First-principles data

formula	symmetry	functional	remark	longest distance from K to its first shell of neighbours [Å]
Cs2K4I5Br	Amm2	HSE	doubtful: the cell's symmetry or starting geometry may have kept it from a lower structure	3.834